Computed values

Crystal; Space group; Theory; Br NQCC (absolute value) [MHz]; Br NQR frequency ν_NQR (highest line) [MHz]; Electric field gradient Vzz at Cl [×10²¹ V/m²]; Chlorine electric field gradient (EFG) asymmetry parameter; Cl NQCC (absolute value) [MHz]; Cl NQR frequency ν_NQR (highest line) [MHz]
NpIn₂Br₄Cl₂; C2/m; r²SCAN+U; 60.2; 32.0; 6.15; 0.33; 12.1; 6.18